First-principles data

When SrRh2H8 (Cmmm) is calculated with r2SCAN meta-GGA, the heat of formation is -0.28 eV/atom.
When Hf3ZrO8 (R-3m) is calculated with r2SCAN meta-GGA, the hole effective mass (harmonic mean over directions) is 0.713 m₀.
When La3MnWO6S3 (P6_3/m) is calculated with r2SCAN meta-GGA, the cohesive energy with SOC is 6.21 eV/atom.
When positive charge carriers (holes) in KCdSb (P4/nmm) is calculated with r²SCAN with spin–orbit coupling (remark: The undoped crystal's own electrons and holes change the coefficient by 10 μV/K or more up to 10²⁰ per cm³ at 300 K, up to 10²⁰ at 600 K and up to 10²⁰ at 900 K, and the second set's often at heavier doping and lower temperature too. Those values, of which some even have their sign reversed, hang on the gap, and on giving electrons and holes the same relaxation time. r2SCAN usually makes a gap too narrow. HSE06 gives these bands a gap of 0.14 eV), the 300 K Seebeck coefficient when doped to 1e+18 carriers per cubic centimeter is -36 μV K⁻¹, the 300 K Seebeck coefficient when doped to 1e+19 carriers per cubic centimeter is -20 μV K⁻¹, the 300 K Seebeck coefficient when doped to 1e+20 carriers per cubic centimeter is 64 μV K⁻¹ and the 300 K Seebeck coefficient when doped to 1e+21 carriers per cubic centimeter is 36 μV K⁻¹.
We ran r²SCAN+rVV10 on Ga2Te2S (Cc) and found that its maximum phonon frequency is 353 cm⁻¹, its maximum longitudinal phonon frequency at the Gamma point is 353 cm⁻¹, its average phonon frequency is 157 cm⁻¹, its Θ_D from the first moment of the phonon DOS is 301 K, its largest gap in the vibrational density of states (VDOS) is 30 cm⁻¹ and its E_ZPE is 29.1 meV atom⁻¹.
We ran r2SCAN meta-GGA on Sc2SiS (Cmcm) and found that its ratio of absorption cross-section to particle volume for a small sphere suspended in water at wavelengths of 400 to 700 nm is 18 μm²/μm³ and its ratio of absorption cross-section to particle volume for a small sphere suspended in water at wavelengths of 700 to 1350 nm is 9.3 μm²/μm³.
When K2FeRuO6 (Fm-3m) (superlattice period 1 + 1) is calculated with DFT (PBEsol) (remark: doubtful), the V/N is 11.3 Å³ per atom.
When Gd6OsO12 (R-3) is calculated with r2SCAN meta-GGA, the heat of formation is -3.22 eV/atom.
We ran r²SCAN+rVV10 on Fr5PaSe5 (C2/m) and found that its Pa–Se nearest-neighbor distance is 2.75 angstrom and its Fr–Se nearest-neighbor distance is 3.39 angstrom.
When Cr4GaAlC2 (P-6m2) is calculated with r2SCAN meta-GGA (remark: metallic, and in good metals electrons carry most of the heat), the Pugh ratio (K/G) is 1.31, the longitudinal sound velocity v_L is 7.45 km/s, the transverse wave speed c_T is 4.59 km/s, the average sound velocity is 5.06 km/s, the Debye temperature (Θ_D) is 671 K and the theoretical minimum κ_L is 1.8 W/m·K.
We ran r2SCAN meta-GGA on HfZr2Ni3PdAs4 (Pm) and found that its V/N is 16.7 Å³ per atom.
When Ag3Al5 (Amm2) is calculated with r2SCAN meta-GGA, the lightness (L*) is 90, the a* is 1, the yellowness (b*) is 1 and the CIELAB chroma C* is 2.